First-principles data

Q: What does r2SCAN+rVV10 and r2SCAN give for Lu2MgSe4 [Fd-3m]?
A: The wavenumber ν̃ of the most intense IR line is 134 1/cm, the intensity of the strongest IR band is 944 km/mol, the total IR intensity is 1948 km/mol and the frequency of the highest polar LO mode is 295 1/cm.

Task: estimate the r2SCAN with HSE06 band edges result for an In vacancy in InNbO4 [#12] (in the growth regime where the defect forms most readily) (remark: further charges may be stable).
Answer: formation energy (EF = Eg/2) 2.85 eV